Crystal & Space group & Theory & Energy relative to the Amm2 structure [meV/atom] & Poisson's ratio (Hill average) & Longitudinal speed of sound in a polycrystal [km/s] & Transverse speed of sound in a polycrystal [km/s] & Elastic Debye temperature [K] \\
\hline
WIr2Co & I4/mmm & DFT (r2SCAN) & 3.23 & 0.275 & 5.421 & 3.020 & 417.2 \\